Compound; Space group; System; Functional; Remark; Result
orthorhombic beryllium ammonium phosphate; Pna21; valence-band holes; HSE06 + spin-orbit coupling; -; "peak τ-scaled power factor σS²/τ at 300 K 9.5 ×10¹⁰ W/(m K² s); peak τ-scaled power factor σS²/τ at 600 K 14 ×10¹⁰ W/(m K² s); peak τ-scaled power factor σS²/τ at 900 K 15 ×10¹⁰ W/(m K² s)"
rhombohedral Sn3Si4Ge7; R3m; R3m order with 14% unlike pairs; DFT (r2SCAN); -; "density ρ 4.755 g/cc; mean nearest-neighbor separation 2.468 Å; unit cell dimension a 4.096 Å; lattice constant c 70.45 Å"
tetragonal Sr4SbAs; P4/mmm; 121Sb Mössbauer effect; r2SCAN+rVV10; -; "Sb isomer shift relative to InSb 1.54 mm/s; e²qQ for Sb -0.09 mm/s; EFG tensor eigenvalue Vzz for Sb 0.21 ×10²¹ V/m²; Sb quadrupolar asymmetry parameter ηQ 0.00"
trigonal potassium lanthanum ferrocyanide; P-31c; -; DFT (r2SCAN); without LO-TO splitting; highest-frequency Γ mode without LO–TO splitting 2162 cm⁻¹
CaY2Si6; P6/mmm; -; DFT (r2SCAN); -; ΔEf -0.48 eV atom⁻¹
YbSnF6; R-3; -; DFT (r2SCAN); -; "ytterbium 5d density of states at the Fermi energy per eV per ytterbium atom 0.029; ytterbium 4f density of states at the Fermi energy per eV per ytterbium atom 3.15; tin 5s density of states at the Fermi energy per eV per tin atom 0.26; tin 5p density of states at the Fermi energy per eV per tin atom 0.005; fluorine 2p density of states at the Fermi energy per eV per fluorine atom 0.024"
tetragonal Rh2CuIn; P4/mmm; -; DFT (r2SCAN); -; "n(Rh 4d) per atom summed over filled states 8.5; occupied Rh 4d band center relative to the Fermi level -2.06 eV; n(Cu 3d) per atom summed over filled states 9.7; occupied Cu 3d band center relative to the Fermi level -2.25 eV; n(In 5s) per atom summed over filled states 1.0; occupied In 5s band center relative to the Fermi level -6.49 eV"
chalcopyrite copper aluminium diselenide; -; substitutional Cr on the Cu site; r2SCAN with HSE06 band edges; -; "(1+/0) donor level above the valence band 0.89 eV; (1+/0) donor level below the conduction band 1.39 eV"
orthorhombic CuCrZrS4(011); Imma; terminated by a half layer of Cr over Cu, from the bulk band edges; hybrid DFT (HSE06); -; surface IP 5.22 eV
SnNb2O6; C2/c; Sn vacancy, in the growth that favours it most; r2SCAN with HSE06 band edges; -; defect formation energy at mid-gap 1.30 eV
monoclinic In4I3Br; P2/c; -; r2SCAN+rVV10; -; "mean net atomic charge of In from Bader analysis 0.63 e; mean net atomic charge of I from Bader analysis -0.61 e; mean net atomic charge of Br from Bader analysis -0.69 e"
monoclinic NiMn2Se4; C2/m; -; DFT (r2SCAN); -; "n(Ni 3d) per atom summed over filled states 8.6; occupied Ni 3d band center relative to the Fermi level -2.37 eV; n(Mn 3d) per atom summed over filled states 5.3; occupied Mn 3d band center relative to the Fermi level -3.41 eV; n(Se 4p) per atom summed over filled states 4.7; occupied Se 4p band center relative to the Fermi level -3.45 eV"
antifluorite dicalcium germanide; -; -; r2SCAN shifted to the HSE06 gap; -; "coefficient of direct absorption for 589 nm light 20 per μm; ideal PCE at 0.5 μm absorber thickness (direct transitions only) 30.2 %"
non-crystalline zinc tin aluminum gallium oxide (Sn/(Zn+Sn+Al+Ga) = 0.29, Al/(Zn+Sn+Al+Ga) = 0.12, Ga/(Zn+Sn+Al+Ga) = 0.1); -; -; r2SCAN+rVV10; "a learned potential made the glass; this method failed its lab check; its conductivities tend to be low"; "κAF(100 K) 0.436 W/(m·K); κAF(150 K) 0.574 W/(m·K); κAF(200 K) 0.667 W/(m·K); κAF(250 K) 0.732 W/(m·K); κAF(400 K) 0.833 W/(m·K); κAF(500 K) 0.863 W/(m·K)"
rhombohedral CaHfZn17; R3m; -; DFT (r2SCAN); -; "plasma energy ħω_p 3.90 eV; RMS Fermi velocity 6.34 ×10⁵ m/s; interconnect figure of merit ρλ 21.6 ×10⁻¹⁶ Ω m²; plasma frequency along the direction where it is lowest 3.88 eV; ωp,max 3.93 eV; electrical resistivity times electron mean free path (ρ·λ) for transport along the best axis 21.6 ×10⁻¹⁶ Ω m²"
triclinic C6H18MnN4Se3Sn; P-1; -; r2SCAN+rVV10 shifted to the HSE06 gap; -; "computed E_onset − Eg 0.09 eV; energy at which direct absorption first reaches 10 per micrometre 3.69 eV; coefficient of direct absorption for 589 nm light 0.00 per μm; ideal PCE at 0.5 μm absorber thickness (direct transitions only) 9.8 %"
triclinic CrB6H16; P-1; -; r2SCAN+rVV10 shifted to the HSE06 gap; -; "long-wavelength index of refraction 1.70; optical permittivity ε_opt 2.90; real refractive index (589 nm) 1.73; long-wavelength birefringence 0.074; optical birefringence at 589 nm 0.081; Abbe coefficient 33"
tetragonal HoCo2Ge2(103); I4/mmm; terminated by Co over Ge; DFT (r2SCAN); -; surface relaxation Δz of the outer Co atoms (relative to the slab center, outward positive) -0.41 Å
tetragonal CrMn3Co4; I4/mmm; -; DFT (r2SCAN); -; "real permittivity ε′ at 633 nm -7.7; optical dielectric constant (imaginary part, 633 nm) 27"
tetragonal Ca2Pt4Ga3Al; P-4m2; neutral Ca self-interstitial, 30-atom cell; DFT (r2SCAN); -; DOS within ~0.4 eV of EF 0.381 states/eV per atom
trigonal AgAuNiSb; P3m1; -; rev-vdW-DF2; -; ΔEf 0.19 eV atom⁻¹
BaAg2SnF8; P2/m; -; DFT (r2SCAN); -; "elastic constant C11 67.7 GPa; elastic constant C12 36.4 GPa; elastic constant C13 28.7 GPa; elastic constant C22 116 GPa; elastic constant C23 36.2 GPa; elastic constant C33 60.1 GPa"
Zr2GaSi; P21/m; -; DFT (r2SCAN); -; "real permittivity ε′ at 633 nm 6.1; optical dielectric constant (imaginary part, 633 nm) 18"
monoclinic BaSrPt; C2/m; -; r2SCAN+rVV10; -; "Sr–Pt nearest-neighbor distance 3.01 Å; Ba–Pt nearest-neighbor distance 3.08 Å"